Calculated properties

Task: estimate the DFT-r2SCAN result for monoclinic Ba2BiTaO6.
Answer: elastic stiffness constant C11 227 GPa, elastic stiffness constant C12 76.1 GPa, elastic stiffness constant C13 101 GPa, elastic stiffness constant C22 213 GPa, elastic stiffness constant C23 111 GPa and elastic stiffness constant C33 218 GPa

Task: estimate the r²SCAN+U result for monoclinic FeAsO4 [P21/c].
Answer: elastic stiffness constant C11 136 GPa, elastic stiffness constant C12 50.4 GPa, elastic stiffness constant C13 74.3 GPa, elastic stiffness constant C22 146 GPa, elastic stiffness constant C23 55.2 GPa and elastic stiffness constant C33 134 GPa

Task: estimate the DFT-r2SCAN result for Sr6Ge2N [P21/c, #14].
Answer: elastic stiffness constant C11 52.2 GPa, elastic stiffness constant C12 17.7 GPa, elastic stiffness constant C13 17.1 GPa, elastic stiffness constant C22 32.9 GPa, elastic stiffness constant C23 15.6 GPa and elastic stiffness constant C33 54.3 GPa

Task: estimate the DFT-r2SCAN result for Ce2Co3Si5 [Ibam, #72].
Answer: elastic stiffness constant C11 271 GPa, elastic stiffness constant C12 110 GPa, elastic stiffness constant C13 99.7 GPa, elastic stiffness constant C22 235 GPa, elastic stiffness constant C23 86.2 GPa and elastic stiffness constant C33 218 GPa

Q: What does r²SCAN+U and HSE06 give for CaV4O10 [Pmm2, #25]?
A: The elastic stiffness constant C44 is 20.7 GPa, the elastic stiffness constant C55 is 31.7 GPa and the elastic stiffness constant C66 is 63.5 GPa.

Q: What does DFT-r2SCAN give for ZrTi2Ni2Pd2As4 [Pm, #6]?
A: The elastic stiffness constant C11 is 194 GPa, the elastic stiffness constant C12 is 107 GPa, the elastic stiffness constant C13 is 94.4 GPa, the elastic stiffness constant C22 is 214 GPa, the elastic stiffness constant C23 is 111 GPa and the elastic stiffness constant C33 is 256 GPa.

Q: What does DFT-r2SCAN give for Ca5LaMg4 [P4/mmm, #123]?
A: The elastic stiffness constant C11 is 35.5 GPa, the elastic stiffness constant C12 is 18.5 GPa, the elastic stiffness constant C13 is 20.0 GPa, the elastic stiffness constant C33 is 32.7 GPa, the elastic stiffness constant C44 is 24.3 GPa and the elastic stiffness constant C66 is 24.6 GPa.

Q: What does r²SCAN+rVV10 and r²SCAN give for ordered In0.875Al0.125P [F-43m, #216]?
A: The elastic stiffness constant C11 is 104 GPa, the elastic stiffness constant C12 is 58.1 GPa and the elastic stiffness constant C44 is 47.6 GPa.

Q: What does r²SCAN+rVV10 and r²SCAN give for BaIn2Te4 [I422, #97]?
A: The elastic stiffness constant C11 is 38.3 GPa, the elastic stiffness constant C12 is 16.0 GPa, the elastic stiffness constant C13 is 15.2 GPa, the elastic stiffness constant C33 is 61.2 GPa, the elastic stiffness constant C44 is 16.9 GPa and the elastic stiffness constant C66 is 15.0 GPa.

Q: What does DFT-r2SCAN give for BaNi4As3 [P4/mmm, #123]?
A: The elastic stiffness constant C11 is 157 GPa, the elastic stiffness constant C12 is 57.0 GPa, the elastic stiffness constant C13 is 71.3 GPa, the elastic stiffness constant C33 is 127 GPa, the elastic stiffness constant C44 is 40.7 GPa and the elastic stiffness constant C66 is 20.2 GPa.

Task: estimate the DFT-r2SCAN result for Sr2PtGa3 [Pmm2, #25].
Answer: elastic stiffness constant C44 26.7 GPa, elastic stiffness constant C55 26.7 GPa and elastic stiffness constant C66 29.1 GPa

Q: What does r²SCAN+rVV10 give for Ba2IrCu [R3m, #160]?
A: The elastic stiffness constant C11 is 70.4 GPa, the elastic stiffness constant C12 is 33.3 GPa, the elastic stiffness constant C13 is 6.2 GPa, the elastic stiffness constant C33 is 27.6 GPa, the elastic stiffness constant C44 is 1.2 GPa and the elastic stiffness constant C14 is 0.7 GPa.